Ca2SnO4 (Pbam), ε_biax = +1.5% in the (001) plane
functional: HSE06
longest Ca bond length in the first coordination shell: 2.833 angstrom
strain along the (001) plane normal: -0.767 %